We ran rev-vdW-DF2 on hexagonal Mo1 S4 Ti1 (space group P-6m2) and found that its unit cell volume is 110.1 Å³ and its number of atoms in the cell is 6.
When orthorhombic Be2 N2 O1 Si1 (space group Pmc21) is calculated with r²SCAN, the unit cell volume is 569.5 Å³ and the number of formula units Z is 12.
We ran EAM (force field) on rhombohedral Ag1 Al3 Cu3 (space group R3) and found that its unit cell volume (hexagonal axes) is 314.0 Å³ and its number of atoms in the cell is 21.
When Li2SnBr4 (space group C2/m) is calculated with r²SCAN+rVV10, the unit cell volume is 384.0 Å³ and the number of atoms in the cell is 14.
We ran LAK on tetragonal Cd1 Hg1 S2 (space group P-4m2) and found that its unit cell volume is 108.5 Å³ and its number of formula units Z is 1.
When cubic Ir1 Li1 Ni1 Zr1 (space group F-43m) is calculated with HSE06, the unit cell volume is 234.0 Å³, the number of formula units Z is 4 and the volume per atom is 14.62 Å³.
We ran SevenNet-0 (machine-learned potential) on rhombohedral Rh1 Sc2 V3 (space group R-3m) and found that its unit cell volume (hexagonal axes, Z = 3) is 306.6 Å³ and its volume per atom is 17.04 Å³.
We ran r²SCAN on Pd5Se (space group C2/m) and found that its unit cell volume (12 atoms) is 184.8 Å³.
We ran LDA on tetragonal carbon dioxide (space group P42/mnm) and found that its unit cell volume is 69.44 Å³ and its number of formula units Z is 2.
When monoclinic Bi3 Cs1 Hf11 (space group C2/m) is calculated with r²SCAN+rVV10, the unit cell volume (Z = 4) is 1568 Å³.
We ran r²SCAN on rhombohedral Cd7 Mg1 Se1 Te7 (space group R3m) and found that its unit cell volume (hexagonal axes, 48 atoms) is 1643 Å³ and its volume per atom is 34.24 Å³.
When CsCl-type LiMg is calculated with SevenNet-0 (machine-learned potential), the unit cell volume is 40.36 Å³ and the number of formula units Z is 1.
We ran PET-OMAD-S (machine-learned potential) on hexagonal Mo1 Ru2 (space group P-6m2) and found that its unit cell volume (Z = 2) is 83.82 Å³ and its volume per atom is 13.97 Å³.
We ran r²SCAN on monoclinic O20 Sn3 Ta7 (space group Cc) and found that its unit cell volume (Z = 4) is 1573 Å³ and its volume per atom is 13.11 Å³.
We ran MACE-MPA-0 (machine-learned potential) on hexagonal Ge1 Pt4 Si1 (space group P-6m2) and found that its unit cell volume is 91.78 Å³, its number of formula units Z is 1 and its volume per atom is 15.30 Å³.
We ran PET-MAD-S 1.6 (machine-learned potential) on Nb5VMo6Si4 (space group C2) and found that its unit cell volume (32 atoms) is 486.5 Å³.
When hexagonal Mg1 Si1 Yb1 (space group P-62m) is calculated with r²SCAN, the unit cell volume (Z = 3) is 194.1 Å³.
We ran r²SCAN on EuIrGe2 (space group Cmcm) and found that its unit cell volume (16 atoms) is 320.6 Å³ and its volume per atom is 20.04 Å³.
We ran PET-MAD-S 1.6 (machine-learned potential) on cubic tin disulfide (space group Fd-3m) and found that its unit cell volume is 1132 Å³ and its number of formula units Z is 16.
We ran r²SCAN on rhombohedral Ge2 Pb5 Si3 (space group R3m) and found that its unit cell volume (hexagonal axes) is 865.3 Å³ and its number of formula units Z is 3.
We ran r²SCAN+rVV10 on SrHf2O4F2 (space group Immm) and found that its unit cell volume is 220.5 Å³ and its number of formula units Z is 2.
We ran PET-OMat-S (machine-learned potential) on tetragonal Ba1 Ca2 Pt1 Sr1 (space group P4/mmm) and found that its unit cell volume (5 atoms) is 203.6 Å³.
When cubic Ag1 As1 Cl6 Rb2 (space group Fm-3m) is calculated with r²SCAN+rVV10, the unit cell volume is 1075 Å³ and the number of atoms in the cell is 40.
We ran CHGNet 0.3.0 (machine-learned potential) on tetragonal O5 Sr2 Y2 (space group P4/mmm) and found that its unit cell volume (9 atoms) is 156.8 Å³.
We ran r²SCAN on cubic In2 N1 Sc6 (space group Fm-3m) and found that its unit cell volume is 730.4 Å³ and its number of formula units Z is 4.
When Ti3MnNi2Ge3 (space group Amm2) is calculated with PBE, the unit cell volume is 254.2 Å³ and the number of atoms in the cell is 18.
When hexagonal Ba1 Br1 H1 S1 (space group P63mc) is calculated with MS0, the unit cell volume (8 atoms) is 242.2 Å³.
When In2SiF6 (space group Fmmm) is calculated with r²SCAN+rVV10, the unit cell volume (36 atoms) is 568.1 Å³ and the volume per atom is 15.78 Å³.
When tetragonal Bi1 Na1 O6 Zr2 (space group P4/mmm) is calculated with SevenNet-0+D3(BJ) (machine-learned potential), the unit cell volume (10 atoms) is 141.1 Å³ and the volume per atom is 14.11 Å³.
We ran PBE on orthorhombic Ge5 Si1 (space group Imm2) and found that its unit cell volume is 279.4 Å³ and its number of formula units Z is 2.
When orthorhombic S6 Se1 Te1 Y8 (space group Immm) is calculated with r²SCAN, the unit cell volume (32 atoms) is 722.3 Å³.
We ran vdW-DF3-opt2 on rhombohedral Ge2 Se3 (space group R-3m) and found that its unit cell volume (hexagonal axes) is 332.1 Å³ and its number of formula units Z is 3.